Computed values

| Crystal | Symmetry | System | Method | Result |
|---|---|---|---|---|
| CeEu₂B₂N₄ | #71 | - | DFT (r2SCAN) | theoretical band gap 0.00 eV |
| YbMgPd | #62 | - | DFT (r2SCAN) | colour CIELAB (L*) 85; colour CIELAB (a*) 0.00; colour CIELAB (b*) 5; colour CIELAB (C*) 5 |
| NaCu₃Co₄O₁₂ | #204 | - | r2SCANh | density 6.21 g/cm³; energy above competing phases 117 meV/atom |
| Hf₄V₅ | #139 | - | DFT (r2SCAN) | volume 17.7 Å³/atom |
| YNi₂B₆ | #71 | - | DFT (r2SCAN) | energy of formation -0.40 eV/atom |
| hexagonal monocalcium aluminate | - | (112̄0)-oriented surface, Ca₆O₆-terminated, with O beneath, from the bulk band edges | hybrid DFT (HSE06) | surface ionization energy 6.37 eV |
| Cr₄RuRh | #216 | - | DFT (r2SCAN) | elastic constant (C11) 401 GPa; elastic constant (C12) 187 GPa; elastic constant (C44) 147 GPa |
| In(101)/rock salt-structured HfC(001) interface | - | - | r2SCAN+rVV10 | work of separation 1.59 J/m²; work of adhesion (at most twice the metal's surface energy) 1.03 J/m²; contact angle 0 degrees; spacing 2.45 Å |
| YZr₅ | #189 | - | DFT (r2SCAN) | unscreened plasma energy of free electrons 3.01 eV; least unscreened plasma energy over polarisations 2.59 eV; lowest plasmon 9.31 eV; plasmonic quality −ε1/ε2 at 633 nm 0.05; sunlight absorbed by an opaque piece 38 %; daylight through a 10 nm film 16 % |
| BaZn2In9 | P6/mmm | - | DFT (r2SCAN) | plasma frequency 5.58 eV; rms Fermi velocity 8.65 ×10⁵ m/s; resistivity times mean free path 14.5 ×10⁻¹⁶ Ω m²; lowest plasma frequency 5.53 eV; highest plasma frequency 5.68 eV; resistivity times mean free path along best axis 13.3 ×10⁻¹⁶ Ω m² |
| CaZn2P2 | P-3m1 | - | DFT (r2SCAN) | bulk modulus 74 GPa |
| tetragonal YC2 | I4/mmm | -1% uniaxial strain along [110] | hybrid DFT (HSE06) | lowest optical phonon at the zone centre (negative if imaginary) 326.4 cm⁻¹ |
| NaRhSe₂ | #164 | - | hybrid DFT (HSE06) | theoretical band gap 1.56 eV |
| SrCa5O6 | C2/m | Cl on O's site, site 8j at 0.24 0.33 0.75 | hybrid DFT (HSE06) | transition level above valence band (+1/0) 5.16 eV; transition level below conduction band (+1/0) 0.03 eV |
| omega-FeCu₂Al₇ | - | - | DFT (PBEsol) | plasma energy 3.2 eV; root mean square Fermi speed 0.47 ×10⁶ m/s; coupling weighted logarithmic mean phonon energy 22 meV; coupling weighted root mean square phonon energy 26 meV; lambda times mean square phonon energy 230 meV²; phonon energy below which half of lambda lies 22 meV |
| Ta₂Mo₂O₁₁ | #166 | (0001)-oriented surface, O-terminated, with Mo beneath | r2SCAN+rVV10 | outer atoms move out from slab middle (O) -0.02 Å |